When Ir2PtZn6 [P6/mmm] is calculated with r²SCAN, the energy above the ground-state hull is 83 meV/atom, the cohesion energy is 3.49 eV atom⁻¹, the density of states at the Fermi level is 0.28 per eV per atom, the Sommerfeld parameter γ from the bare DOS at E_F is 5.94 mJ/(mol K²), the density is 13.11 g/cm^3 and the E_form (SOC) is -0.278 eV atom⁻¹. We ran r²SCAN on tetragonal Pt2Mg2Sr [I4/mmm, tetragonal] and found that its energy above the ground-state hull is 0.0 meV/atom, its cohesion energy is 4.17 eV atom⁻¹, its density of states at the Fermi level is 0.36 per eV per atom, its Sommerfeld parameter γ from the bare DOS at E_F is 4.30 mJ/(mol K²), its density is 8.10 g/cm^3 and its E_form (SOC) is -0.813 eV atom⁻¹. We ran r²SCAN on orthorhombic Pt3Pd3Y2 [Pmmm, orthorhombic] and found that its energy above the ground-state hull is 1 meV/atom, its cohesion energy is 5.68 eV atom⁻¹, its density of states at the Fermi level is 0.56 per eV per atom, its Sommerfeld parameter γ from the bare DOS at E_F is 10.56 mJ/(mol K²), its density is 13.07 g/cm^3 and its E_form (SOC) is -0.951 eV atom⁻¹. When rhombohedral La5S4Br [R-3m, rhombohedral] is calculated with r²SCAN+rVV10, the energy above the ground-state hull is 15 meV/atom, the cohesion energy is 5.77 eV atom⁻¹, the density of states at the Fermi level is 0.54 per eV per atom, the Sommerfeld parameter γ from the bare DOS at E_F is 12.8 mJ/(mol K²) and the density is 5.80 g/cm^3. We ran r²SCAN on tetragonal Ga2Pt2La [P4/nmm, tetragonal] and found that its energy above the ground-state hull is 0.0 meV/atom, its cohesion energy is 5.27 eV atom⁻¹, its density of states at the Fermi level is 0.67 per eV per atom, its Sommerfeld parameter γ from the bare DOS at E_F is 7.90 mJ/(mol K²), its density is 11.36 g/cm^3 and its E_form (SOC) is -1.057 eV atom⁻¹. We ran r²SCAN on MgPd2Ag6 [C2/m] and found that its energy above the ground-state hull is 35 meV/atom, its cohesion energy is 3.18 eV atom⁻¹, its density of states at the Fermi level is 0.27 per eV per atom, its Sommerfeld parameter γ from the bare DOS at E_F is 5.67 mJ/(mol K²) and its density is 9.80 g/cm^3. When tetragonal Pt7YCa2P3 [I-4m2, tetragonal] is calculated with r²SCAN, the energy above the ground-state hull is 0.0 meV/atom, the cohesion energy is 5.62 eV atom⁻¹, the density of states at the Fermi level is 0.31 per eV per atom, the Sommerfeld parameter γ from the bare DOS at E_F is 9.5 mJ/(mol K²), the density is 11.86 g/cm^3 and the E_form (SOC) is -1.103 eV atom⁻¹. When Cr4GeSiC2 [P-6m2] is calculated with r²SCAN, the energy above the ground-state hull is 45 meV/atom, the cohesion energy is 4.77 eV atom⁻¹, the density of states at the Fermi level is 0.62 per eV per atom, the Sommerfeld parameter γ from the bare DOS at E_F is 11.76 mJ/(mol K²) and the density is 6.11 g/cm^3. We ran r²SCAN on Zr3Cu9Al2 [Immm] and found that its energy above the ground-state hull is 99 meV/atom, its cohesion energy is 4.44 eV atom⁻¹, its density of states at the Fermi level is 0.63 per eV per atom, its Sommerfeld parameter γ from the bare DOS at E_F is 20.9 mJ/(mol K²) and its density is 7.35 g/cm^3. When orthorhombic Ga3AgY2 [Fmmm, orthorhombic] is calculated with r²SCAN, the energy above the ground-state hull is 18 meV/atom, the cohesion energy is 3.93 eV atom⁻¹, the density of states at the Fermi level is 0.48 per eV per atom, the Sommerfeld parameter γ from the bare DOS at E_F is 6.72 mJ/(mol K²) and the density is 6.57 g/cm^3. We ran r²SCAN on tetragonal FeMnTi2 [P4/mmm, tetragonal] and found that its energy above the ground-state hull is 9 meV/atom, its cohesion energy is 4.48 eV atom⁻¹, its density of states at the Fermi level is 0.82 per eV per atom, its Sommerfeld parameter γ from the bare DOS at E_F is 7.76 mJ/(mol K²) and its density is 6.20 g/cm^3. We ran r²SCAN on orthorhombic Al5La4Br2 [Cmmm, orthorhombic] and found that its energy above the ground-state hull is 0.0 meV/atom, its cohesion energy is 4.31 eV atom⁻¹, its density of states at the Fermi level is 0.42 per eV per atom, its Sommerfeld parameter γ from the bare DOS at E_F is 10.8 mJ/(mol K²) and its density is 4.59 g/cm^3. When La2MnZn3Ge4 [P-4m2] is calculated with r²SCAN, the energy above the ground-state hull is 38 meV/atom, the cohesion energy is 3.63 eV atom⁻¹, the density of states at the Fermi level is 0.38 per eV per atom, the Sommerfeld parameter γ from the bare DOS at E_F is 9.0 mJ/(mol K²) and the density is 6.85 g/cm^3. When monoclinic VTaLa2N5 [P2_1, monoclinic] is calculated with r²SCAN, the energy above the ground-state hull is 49 meV/atom, the cohesion energy is 6.41 eV atom⁻¹, the density of states at the Fermi level is 0.09 per eV per atom, the Sommerfeld parameter γ from the bare DOS at E_F is 1.89 mJ/(mol K²), the density is 7.74 g/cm^3 and the E_form (SOC) is -1.471 eV atom⁻¹. When orthorhombic Al4Ba7Si9 [Fmm2, orthorhombic] is calculated with r²SCAN, the energy above the ground-state hull is 2 meV/atom, the cohesion energy is 4.01 eV atom⁻¹, the density of states at the Fermi level is 0.32 per eV per atom, the Sommerfeld parameter γ from the bare DOS at E_F is 14.8 mJ/(mol K²) and the density is 3.90 g/cm^3. We ran r²SCAN on orthorhombic Rh5Ti [Cmmm, orthorhombic] and found that its energy above the ground-state hull is 23 meV/atom, its cohesion energy is 5.75 eV atom⁻¹, its density of states at the Fermi level is 1.05 per eV per atom, its Sommerfeld parameter γ from the bare DOS at E_F is 14.88 mJ/(mol K²) and its density is 11.2 g/cm^3. When Cu2GeTe2Se [Imm2] is calculated with r²SCAN+rVV10, the energy above the ground-state hull is 30 meV/atom, the cohesion energy is 3.48 eV atom⁻¹, the density of states at the Fermi level is 0.20 per eV per atom, the Sommerfeld parameter γ from the bare DOS at E_F is 2.76 mJ/(mol K²), the density is 6.00 g/cm^3 and the E_form (SOC) is -0.140 eV atom⁻¹. We ran r²SCAN on trigonal Nb7S8 [P3m1, trigonal] and found that its energy above the ground-state hull is 54 meV/atom, its cohesion energy is 5.75 eV atom⁻¹, its density of states at the Fermi level is 0.56 per eV per atom, its Sommerfeld parameter γ from the bare DOS at E_F is 20.0 mJ/(mol K²) and its density is 5.93 g/cm^3. We ran r²SCAN on monoclinic ZnY2Ge [P2_1/m, monoclinic] and found that its energy above the ground-state hull is 49 meV/atom, its cohesion energy is 4.12 eV atom⁻¹, its density of states at the Fermi level is 0.61 per eV per atom, its Sommerfeld parameter γ from the bare DOS at E_F is 5.72 mJ/(mol K²) and its density is 5.62 g/cm^3. When tetragonal BiZn4Ag8 [I4/mmm, tetragonal] is calculated with r²SCAN, the energy above the ground-state hull is 29 meV/atom, the cohesion energy is 2.40 eV atom⁻¹, the density of states at the Fermi level is 0.30 per eV per atom, the Sommerfeld parameter γ from the bare DOS at E_F is 9.2 mJ/(mol K²), the density is 9.76 g/cm^3 and the E_form (SOC) is -0.002 eV atom⁻¹. When NiSBr [Pmmn] is calculated with r²SCAN+rVV10, the energy above the ground-state hull is 138 meV/atom, the cohesion energy is 3.60 eV atom⁻¹, the density of states at the Fermi level is 0.50 per eV per atom, the Sommerfeld parameter γ from the bare DOS at E_F is 3.51 mJ/(mol K²) and the density is 4.75 g/cm^3. We ran r²SCAN on orthorhombic Au2Mn [Cmcm, orthorhombic] and found that its energy above the ground-state hull is 31 meV/atom, its cohesion energy is 3.63 eV atom⁻¹, its density of states at the Fermi level is 0.30 per eV per atom, its Sommerfeld parameter γ from the bare DOS at E_F is 2.10 mJ/(mol K²), its density is 14.76 g/cm^3 and its E_form (SOC) is -0.283 eV atom⁻¹. Experiment gives Au2Mn (body-centred tetragonal, I4/mmm) a density of 15.33 g/cm³ (powder, Debye-Scherrer X-ray diffraction). When tetragonal Zn2Ni2Y [I4/mmm, tetragonal] is calculated with r²SCAN, the energy above the ground-state hull is 65 meV/atom, the cohesion energy is 3.62 eV atom⁻¹, the density of states at the Fermi level is 0.51 per eV per atom, the Sommerfeld parameter γ from the bare DOS at E_F is 6.00 mJ/(mol K²) and the density is 7.10 g/cm^3. When monoclinic Sc6Si2Te3Se [C2/m, monoclinic] is calculated with r²SCAN, the energy above the ground-state hull is 9 meV/atom, the cohesion energy is 4.85 eV atom⁻¹, the density of states at the Fermi level is 0.41 per eV per atom, the Sommerfeld parameter γ from the bare DOS at E_F is 11.5 mJ/(mol K²), the density is 4.74 g/cm^3 and the E_form (SOC) is -1.273 eV atom⁻¹. We ran r²SCAN on tetragonal AlPt2MgLi4 [P-4m2, tetragonal] and found that its energy above the ground-state hull is 1 meV/atom, its cohesion energy is 3.51 eV atom⁻¹, its density of states at the Fermi level is 0.29 per eV per atom, its Sommerfeld parameter γ from the bare DOS at E_F is 5.52 mJ/(mol K²), its density is 6.77 g/cm^3 and its E_form (SOC) is -0.623 eV atom⁻¹. We ran r²SCAN on monoclinic Ni2MnCa2 [C2/m, monoclinic] and found that its energy above the ground-state hull is 92 meV/atom, its cohesion energy is 3.42 eV atom⁻¹, its density of states at the Fermi level is 0.48 per eV per atom, its Sommerfeld parameter γ from the bare DOS at E_F is 5.70 mJ/(mol K²) and its density is 4.26 g/cm^3. When orthorhombic Zn3PdCa [Cmcm, orthorhombic] is calculated with r²SCAN, the energy above the ground-state hull is 60 meV/atom, the cohesion energy is 2.53 eV atom⁻¹, the density of states at the Fermi level is 0.41 per eV per atom, the Sommerfeld parameter γ from the bare DOS at E_F is 4.85 mJ/(mol K²) and the density is 6.10 g/cm^3. We ran r²SCAN on V6CrGa [Pm-3] and found that its energy above the ground-state hull is 32 meV/atom, its cohesion energy is 4.41 eV atom⁻¹, its density of states at the Fermi level is 0.76 per eV per atom, its Sommerfeld parameter γ from the bare DOS at E_F is 14.24 mJ/(mol K²) and its density is 6.71 g/cm^3. When tetragonal Mn2Ba2CsH11 [I4/mmm, tetragonal] is calculated with r²SCAN, the energy above the ground-state hull is 35 meV/atom, the cohesion energy is 2.62 eV atom⁻¹, the density of states at the Fermi level is 0.09 per eV per atom, the Sommerfeld parameter γ from the bare DOS at E_F is 3.5 mJ/(mol K²) and the density is 3.46 g/cm^3. When hexagonal Au3Pt2Sc3 [P-62m, hexagonal] is calculated with r²SCAN, the energy above the ground-state hull is 26 meV/atom, the cohesion energy is 5.24 eV atom⁻¹, the density of states at the Fermi level is 0.71 per eV per atom, the Sommerfeld parameter γ from the bare DOS at E_F is 13.36 mJ/(mol K²), the density is 12.53 g/cm^3 and the E_form (SOC) is -1.022 eV atom⁻¹. We ran r²SCAN on FeRu4Ir3 [Pmn21] and found that its energy above the ground-state hull is 39 meV/atom, its cohesion energy is 6.46 eV atom⁻¹, its density of states at the Fermi level is 0.76 per eV per atom, its Sommerfeld parameter γ from the bare DOS at E_F is 14.32 mJ/(mol K²), its density is 15.81 g/cm^3 and its E_form (SOC) is -0.059 eV atom⁻¹. We ran r²SCAN on hexagonal Zn4Ti3 [P6_3/m, hexagonal] and found that its energy above the ground-state hull is 108 meV/atom, its cohesion energy is 3.02 eV atom⁻¹, its density of states at the Fermi level is 0.54 per eV per atom, its Sommerfeld parameter γ from the bare DOS at E_F is 8.89 mJ/(mol K²) and its density is 6.24 g/cm^3.